1. AgGeSiTe4 (P2/c): r2SCAN+rVV10 volume per atom 31.5 Å³/atom
2. Zr3Pt (Pm-3n): DFT (PBEsol) volume per atom 19.5 Å³/atom
3. Sc4P2SbAsO16 (Immm): SevenNet-l3i5 (machine-learned potential) volume per atom 10.6 Å³/atom
4. Na2Ag2CdCl6 (C2/m): DFT (r2SCAN) volume per atom 23.3 Å³/atom
5. Sn6SSeTe4 (Cm): DFT (r2SCAN) (remark: doubtful: it relaxed to a cell whose proportions differ from the given one's by over 8%) volume per atom 37.8 Å³/atom
6. Ba3AsCl3 (Pm-3m): PET-OMAD-S (machine-learned potential) volume per atom 37.2 Å³/atom
7. Si5C3 (P-4m2), under an applied pressure of 1.5 GPa: TPSS volume per atom 11.8 Å³/atom
8. FeCo2Pd6 (C2/m): DFT (r2SCAN) volume per atom 13.9 Å³/atom
9. Ba3Au8Ga3 (C2/m): DFT (r2SCAN) volume per atom 23.6 Å³/atom
10. CdAlSbS (R3m): HISS volume per atom 27.0 Å³/atom
11. CdMg2S2Se (R3m): rev-vdW-DF2 volume per atom 25.5 Å³/atom
12. Rb2CaPaS4 (P2/m): r2SCAN+rVV10 volume per atom 28.1 Å³/atom
13. Mn3Bi (Cmcm): DFT (r2SCAN) volume per atom 19.2 Å³/atom
14. TiV2NiSi2 (R-3m), -3% biaxial strain in the (0001) plane: DFT (r2SCAN) volume per atom 15.1 Å³/atom
15. PdPtOCl2 (C2/c): hybrid DFT (HSE06) volume per atom 20.6 Å³/atom
16. CuCdAlTe3 (C2221): r2SCAN+rVV10 volume per atom 29.4 Å³/atom